{"formula": "Nb2AuC", "sg": "#194", "xc": "r2SCAN+SOC", "cell volume [Å³]": 119.4, "number of atoms in the cell": 8}
{"formula": "Mg2SnS4", "sg": "#36", "xc": "PBEsol", "unit-cell volume (Z = 4) [Å³]": 557.0}
{"formula": "WPt2", "sg": "#71", "xc": "EAM (force field)", "unit-cell volume [Å³]": 96.46, "number of atoms in the cell": 6}
{"formula": "YRu", "sg": "#166", "xc": "PET-OMAD-S (machine-learned potential)", "volume of the unit cell (hexagonal axes) [Å³]": 117.0, "number of formula units Z": 3}
{"formula": "FeInO4", "sg": "P21/c", "xc": "PBEsol", "cell volume V [Å³]": 129.0, "number of formula units Z": 2}
{"formula": "BaPtSn3", "sg": "#107", "xc": "PBE", "unit-cell volume (10 atoms) [Å³]": 277.9}
{"formula": "Ba2CoSi", "sg": "#160", "xc": "BEEF-vdW", "cell volume V (hexagonal axes, 12 atoms) [Å³]": 405.8, "volume per atom [Å³]": 33.82}
{"formula": "Fe3Si5", "sg": "#140", "xc": "r2SCAN", "cell volume V [Å³]": 374.7, "number of atoms in the cell": 32}
{"formula": "ordered Si0.75Ge0.25O2", "sg": "#5", "xc": "SevenNet-0 (machine-learned potential)", "cell volume [Å³]": 368.7, "number of atoms in the cell": 24}
{"formula": "Ba3LaMg4", "sg": "#123", "xc": "r2SCAN", "conventional cell volume (8 atoms) [Å³]": 312.6}
{"formula": "AuAg2", "sg": "#12", "xc": "r2SCAN", "unit cell volume [Å³]": 208.4, "number of formula units Z": 4, "volume per atom [Å³]": 17.37}
{"formula": "Tl3SbCl6", "sg": "Fm-3m", "xc": "PBE", "volume of the conventional unit cell (Z = 4) [Å³]": 1450}
{"formula": "LiHfNO", "sg": "#187", "xc": "MACE-MPA-0 (machine-learned potential)", "volume of the conventional unit cell (4 atoms) [Å³]": 48.01}
{"formula": "PtPdSi2", "sg": "#26", "xc": "PBE", "volume of the unit cell [Å³]": 121.8, "number of atoms in the cell": 8}
{"formula": "LaScAl2O6", "sg": "Imm2", "xc": "MACE-MPA-0 (machine-learned potential)", "unit cell volume [Å³]": 210.9, "number of atoms in the cell": 20}
{"formula": "Pb3(B3O7)(NO3)", "sg": "#62", "xc": "r2SCAN", "cell volume (68 atoms) [Å³]": 927.5, "volume per atom [Å³]": 13.64}